DFT results

| Formula | Space group | Theory | Result |
|---|---|---|---|
| Sn4Cd4AgRh4Li3 | #215 | r2SCAN+rVV10 | unit cell volume 272.8 Å³; number of formula units Z 1 |
| rhombohedral silver bismuth selenide | #166 | r2SCAN | unit cell volume (hexagonal axes) 298.3 Å³; number of atoms in the cell 12 |
| ZnCa2Si2O7 | #113 | r2SCAN+rVV10 | unit cell volume (Z = 2) 301.0 Å³; volume per atom 12.54 Å³ |
| KSr4GaAs2Te3 | P42/m | r2SCAN+rVV10 | unit cell volume (22 atoms) 748.2 Å³ |
| Ge2Sn7C | Imm2 | r2SCAN | unit cell volume (20 atoms) 570.7 Å³ |
| SrAl2Si2 (strontium aluminum silicide) | #164 | vdW-DF-C09 | unit cell volume (5 atoms) 111.9 Å³; volume per atom 22.38 Å³ |
| K2PbSSe | P21/m | PBEsol | unit cell volume 354.5 Å³; number of atoms in the cell 10 |
| Zr2Co2In intermetallic | #127 | r2SCAN | unit cell volume (10 atoms) 174.3 Å³ |
| B1 aluminum antimonide | - | PET-OMAD-S (machine-learned potential) | unit cell volume (8 atoms) 184.2 Å³ |
| ordered Sn0.25Si0.75 | #156 | vdW-DF-cx | unit cell volume (4 atoms) 95.83 Å³ |
| CaMgGa2Al | I-4m2 | PBEsol | unit cell volume 205.6 Å³; number of formula units Z 2 |
| bcc sodium | - | PET-OMat-S (machine-learned potential) | unit cell volume (2 atoms) 73.87 Å³ |
| Nd2Fe3CoSi4 (neodymium iron cobalt silicide) | #129 | r2SCAN | unit cell volume 323.6 Å³; number of atoms in the cell 20 |
| Hf2MoRu3Si3 (hafnium molybdenum ruthenium silicide) | #38 | PET-OMAD-S (machine-learned potential) | unit cell volume 265.6 Å³; number of atoms in the cell 18 |
| Sc2RhAl | P4/mmm | r2SCAN | unit cell volume 71.40 Å³; number of atoms in the cell 4 |
| Ni8In3Bi intermetallic | #187 | PBE | unit cell volume 174.1 Å³; number of formula units Z 1; volume per atom 14.51 Å³ |
| BeCd2Se3 (beryllium cadmium selenide) | #156 | PET-OMat-S+D3(BJ) (machine-learned potential) | unit cell volume (12 atoms) 293.1 Å³; volume per atom 24.42 Å³ |
| Cu3CsGe4Si3S12 | #218 | r2SCAN+rVV10 | unit cell volume (Z = 2) 968.3 Å³; volume per atom 21.05 Å³ |
| Ge3Si4 | #166 | PET-MAD-S 1.6 (machine-learned potential) | unit cell volume (hexagonal axes, 42 atoms) 890.4 Å³; volume per atom 21.20 Å³ |
| Th2Ni2Pd | P4/mbm | r2SCAN | unit cell volume 198.4 Å³; number of formula units Z 2; volume per atom 19.84 Å³ |
| FeCo4Ni4 | I4/mmm | PET-OMat-S (machine-learned potential) | unit cell volume (18 atoms) 195.9 Å³; volume per atom 10.88 Å³ |
| CrTi2VC4 | C2/m | PBEsol | unit cell volume (16 atoms) 145.7 Å³; volume per atom 9.106 Å³ |
| BaCuSF (barium copper sulfur fluoride) | #129 | r2SCAN+D3(BJ) | unit cell volume 149.0 Å³; number of atoms in the cell 8; volume per atom 18.62 Å³ |
| cubic BiRb3 | #225 | SCAN | unit cell volume 721.7 Å³; number of formula units Z 4; volume per atom 45.11 Å³ |